1. orthorhombic hafnium pentatelluride (HfTe5) (Cmcm): HSE06 with spin–orbit coupling thermoelectric power of the undoped crystal parallel to the a axis at 300 K -63 μV K⁻¹, thermoelectric power of the undoped crystal parallel to the a axis at 600 K -54 μV K⁻¹, thermoelectric power of the undoped crystal parallel to the a axis at 900 K -22 μV K⁻¹, intrinsic Seebeck coefficient along the b axis at 300 K -33 μV K⁻¹, intrinsic Seebeck coefficient along the b axis at 600 K -210 μV K⁻¹, intrinsic Seebeck coefficient along the b axis at 900 K -209 μV K⁻¹
2. trigonal LiRhSe2 (P-3m1), at 8 GPa: DFT-HSE06 computed min. direct gap 1.478 eV
3. orthorhombic Y3Ni6Zn5 (Immm): DFT-r2SCAN volume-specific absorption cross-section σ_abs/V of a small sphere in H₂O (400–700 nm) 19 μm²/μm³, volume-specific absorption cross-section σ_abs/V of a small sphere in H₂O (700–1350 nm) 4.9 μm²/μm³
4. tetragonal Ba2NiPt3Sn4 (P-4m2): DFT-r2SCAN interband contribution to ε2 at 3 eV 6.1, interband contribution to ε2 at 5 eV 8.8
5. tetragonal Cs3PtH5 (P4/mbm), free carriers (electrons): HSE06 with spin–orbit coupling Seebeck coefficient at 300 K and a carrier concentration of 1e+18 cm⁻³ -547 μV K⁻¹, Seebeck coefficient at 300 K and a carrier concentration of 1e+19 cm⁻³ -350 μV K⁻¹, Seebeck coefficient at 300 K and a carrier concentration of 1e+20 cm⁻³ -163 μV K⁻¹, Seebeck coefficient at 300 K and a carrier concentration of 1e+21 cm⁻³ -43 μV K⁻¹
6. trigonal YAgTe2 (P-3m1): PET-MAD-S 1.6 (machine-learned potential) lowest optical phonon frequency at Γ (imaginary shown as negative) 47.06 cm-1
7. SrMg2In6 (Immm): DFT-r2SCAN ε1 at 633 nm -5.2, imaginary relative permittivity (2nk) at 633 nm 31
8. monoclinic chromium tetraphosphide (CrP4) (C2/c): vdW-DF2 computed energy gap 0.00 eV
9. tetragonal Fe2Al (I4/mmm): DFT-r2SCAN resistivity × MFP, worst axis 10.8 ×10⁻¹⁶ Ω m², spin polarization P of the electric current 70 %
10. NiIr5 (Pmmn): DFT-r2SCAN N(EF) with SOC 1.19 per eV per atom, atomization energy per atom with SOC 6.06 eV atom⁻¹
11. monoclinic Sr2AgGa2 (C2/m): DFT-r2SCAN volume-specific absorption cross-section σ_abs/V of a small sphere in H₂O (400–700 nm) 29 μm²/μm³, volume-specific absorption cross-section σ_abs/V of a small sphere in H₂O (700–1350 nm) 6.6 μm²/μm³
12. tetragonal HfTiSn (P4/nmm): DFT-r2SCAN density of states at the Fermi level 0.49 per eV per atom
13. ScIr4ZnGa2 (P4/mmm): DFT-r2SCAN interband contribution to ε2 at 3 eV 15, interband contribution to ε2 at 5 eV 11
14. orthorhombic CaVO3 (100) surface (Pnma), terminated by 2 O, with Ca beneath: DFT-r2SCAN surface formation energy 1.05 J m-2
15. cubic V2CrMn (110) surface (Fm-3m), 8.1 Å film: DFT-r2SCAN WF 4.85 eV
16. GaN(0001)/Rh2Sb interface: r2SCAN with HSE06 band edges (remark: this method failed its lab check) n-type Schottky barrier height 0.88 eV, p-type Schottky barrier height 2.27 eV
17. Ba2PtZn (R3m): r2SCAN+rVV10 Vzz(Zn) 9.33 ×10²¹ V/m², asymmetry parameter η of the Zn EFG tensor 0.00, Zn NQCC (absolute value) 27.5 MHz, highest NQR transition frequency for Zn 8.26 MHz
18. orthorhombic Ba2Au3Ge (Pmm2): DFT-r2SCAN K0 51 GPa
19. tetragonal Ca2Cu4SnAs3 (P-4m2): DFT-r2SCAN plasma energy ħω_p 4.23 eV, rms band velocity at the Fermi level 6.70 ×10⁵ m/s, figure of merit ρ0λ 20.2 ×10⁻¹⁶ Ω m², minimum plasma frequency 1.56 eV, largest intraband plasma frequency 5.07 eV, resistivity × MFP along the best axis 14.5 ×10⁻¹⁶ Ω m²
20. monoclinic Rh3PtGe4 (Pm): DFT-r2SCAN (remark: metallic, and in good metals electrons carry most of the heat) B/G ratio 2.27, compressional wave velocity 5.08 km/s, sound velocity vT (shear mode) 2.68 km/s, Debye velocity 2.99 km/s, characteristic Debye temperature Θ 358 K, lower limit of lattice thermal conductivity 0.94 W/mK
21. monoclinic silicon(IV) sulfide (SiS2) (P2_1/c), P_{S}, site 4e at 0.25 0.14 0.49, in the growth that favours it most: r2SCAN+rVV10 with HSE06 band edges formation energy (EF = Eg/2) 1.28 eV
22. C8H8Br2N2OSTe (P-1): r2SCAN+rVV10 effective hole mass along a direction 10 degrees from the crystallographic b axis 0.58 m_0, hole effective mass at 10° from the a axis 2.2 m_0
23. rutile SnO2 (P42/mnm), Sb on Sn's site next to a vacancy of O: DFT-HSE06 (remark: shallow levels aren't counted) max. stable charge state 3 e, lowest stable net charge 1 e
24. tetragonal Li3CuI4 (I-42m): r2SCAN+rVV10 me* (DOS) 0.32 m_0, effective density of states in the conduction band at 300 K 4.6e+18 cm⁻³, spacing of the two lowest CBs 0.21 eV, mh* 3.7 m_0, hole density-of-states effective mass 8.5 m_0, effective valence band density of states (300 K) 6.2e+20 cm⁻³
25. FeCo5Ga2 (I4/mmm), +2% uniaxial strain along [100]: DFT (LDA) computed energy gap 0.00 eV
26. NaSnICl2 (P21/m): r2SCAN+rVV10 effective mass of electrons in the layer plane 0.80 m_0, me* (DOS) 2.6 m_0, effective density of states in the conduction band at 300 K 1.1e+20 cm⁻³, spacing of the two lowest CBs 0.45 eV, mh* 3.8 m_0, hole effective mass parallel to the layers 3.3 m_0
27. rhombohedral CdGaSbS (R3m), Ni_{Ga}, in the growth that favours it most: r2SCAN+rVV10 with HSE06 band edges formation energy (EF = Eg/2) 1.59 eV
28. monoclinic Li3TlRh2O6 (C2/m): DFT-r2SCAN VB1–VB2 splitting 0.05 eV
29. trigonal K3AgCo2Cl8 (P-3m1): r2SCAN+U+rVV10 energy above the convex hull 59 meV atom⁻¹, theoretical density 2.72 g/cm3
30. monoclinic CaSbF5 (Cc): DFT-r2SCAN energy above the convex hull 61 meV atom⁻¹, cohesive energy (E_coh) 4.46 eV atom⁻¹, theoretical density 3.67 g/cm3, energy of formation including the spin-orbit interaction -3.169 eV atom⁻¹
31. orthorhombic ZnNiO(AsO4) (Pnma): r2SCAN+U Vzz(Zn) -10.1 ×10²¹ V/m², asymmetry parameter η of the Zn EFG tensor 0.32, Zn NQCC (absolute value) 29.9 MHz, highest NQR transition frequency for Zn 8.80 MHz, Vzz(Ni) 2.59 ×10²¹ V/m², asymmetry parameter η of the Ni EFG tensor 0.54
32. monoclinic CrFe2SnC (C2/m): DFT-r2SCAN Vzz(Sn) -10.2 ×10²¹ V/m², asymmetry parameter η of the Sn EFG tensor 0.68, Vzz(C) -0.55 ×10²¹ V/m², asymmetry parameter η of the C EFG tensor 0.66